DFT results

Formula	Symmetry	System	Method	Remark	Lowest energy found at a separation of 4.84 Å relative to the nearest-neighbor pair (charge state 0) [eV]	Lowest energy found at a separation of 5.01 Å relative to the nearest-neighbor pair (charge state 0) [eV]
CuAu-I ordered InGaAs2	P-4m2	C on As's site next to Si on Ga's site, an ordered alloy	DFT (r2SCAN)	C_As–Si_Ga(0) can rearrange into a lower defect	0.25	0.25